Simulation summary

At the HSE12s level, a substitutional cobalt impurity at the iron site (14-fold site) in tetragonal Al3Fe4B2 (space group P4/mmm, No. 123) (substituted fraction x = 1/16) (remark: doubtful: the cell isn't fully relaxed) shows a density of states within about 0.4 eV of the Fermi level of 0.110 states/eV per atom.
At the r2SCAN+U level, CsSrPuCl6 (space group P-31c) shows a net magnetic moment of 0.56 μB/atom.
Experiment gives Na2MgC2O6 (R-3) a density of 2.734 g/cm³ (hexagonal, single crystal). According to HSE, rhombohedral Na2MgC2O6 (space group R-3, No. 148) has a calculated least direct gap of 6.71 eV, a density of 2.73 g/cm³ and an energy above competing phases of -10 meV/atom.
At the r2SCAN+rVV10 level, trigonal Mg2BaSb2 (space group P-3m1, No. 164) shows a bulk modulus of 41 GPa.
At the GGA-PBEsol level, BaAuP (space group I-4m2) shows a volume of 24.8 Å³/atom.
According to r²SCAN, Pd2CuSn (space group P4/mmm) has a net magnetic moment of 0.00 μB/atom.
According to HSE06 + SOC, InAs0.75P0.25/In0.75Al0.25As on InAs0.5625P0.4375(001) has an electron barrier from the first layer into the second of 0.215 eV, a hole barrier from the first layer into the second of 0.059 eV, a calculated first layer's gap of 0.551 eV and a calculated second layer's gap of 0.824 eV.
According to r²SCAN, the interface between TiV and HfO2 (remark: a learned potential made the glass) has a work function of the parted electrode of 3.71 eV and a unrelaxed work of separation of 3.88 J/m².
According to r²SCAN, tetragonal Al2Nb2Ta (space group P4/mbm, No. 127) has a colour CIELAB (L*) of 75, a colour CIELAB (a*) of 0.00, a colour CIELAB (b*) of 0.00 and a colour CIELAB (C*) of 0.00.
At the r²SCAN level, orthorhombic lithium ozonide (space group Imm2, No. 44) shows an electron density of states mass of 5.4 m_e, an effective density of conduction states at 300 K of 3.1e+20 per cm³, a distance to the next conduction band of its spin of 4.57 eV, a hole mass of 6.2 m_e, a hole density of states mass of 13 m_e and an effective density of valence states at 300 K of 1.1e+21 per cm³.
According to r2SCAN+rVV10 with HSE06 band edges, a vacancy on the bismuth sublattice in monoclinic bismuth selenide (space group C2/m, No. 12) (Wyckoff position 4i (0.02, 0, 0.29), at the chemical potential limit that most favours the defect) has a formation energy with Fermi level at valence band top (charge +3) of -0.06 eV, a formation energy with Fermi level at valence band top (charge +2) of 0.51 eV, a formation energy with Fermi level at valence band top (charge +1) of 0.49 eV, a formation energy with Fermi level at valence band top (charge -1) of 1.92 eV and a formation energy with Fermi level at valence band top (charge -3) of 2.87 eV.
At the HSE06 + SOC level, electron transport in orthorhombic Sn2Al2Sr3 (space group Immm, No. 71) shows a Seebeck coefficient at 900 K (doping 1e+18 per cm³) of -7 μV/K, a Seebeck coefficient at 900 K (doping 1e+19 per cm³) of -7 μV/K, a Seebeck coefficient at 900 K (doping 1e+20 per cm³) of -7 μV/K and a Seebeck coefficient at 900 K (doping 1e+21 per cm³) of -5 μV/K.
At the r2SCAN with HSE06 band edges level, a vacancy on the hydrogen sublattice in orthorhombic barium hydroxybromide (space group Pnma, No. 62) (Δμ at the growth limit of lowest defect ΔH_f) shows a formation energy with Fermi level in mid gap of 0.63 eV.
According to r²SCAN, triclinic Ga2HgO2Se2 (space group P1, No. 1) has a bulk modulus of 52 GPa.
According to r²SCAN, BaPF (space group Cmcm) has a field gradient Vzz (F) of 0.89 ×10²¹ V/m² and a field gradient's asymmetry (F) of 0.20.
At the r²SCAN level, tetragonal Nb4O5 (space group P4_2/nmc, No. 137) (biaxial ε_∥ = -1.6%, (110) plane) shows a density of states within about 0.4 eV of the Fermi level of 0.269 states/eV per atom, an energy relative to the unstrained cell of 9.181 meV/atom and a mean in-plane stress, positive in tension of -7.639 GPa.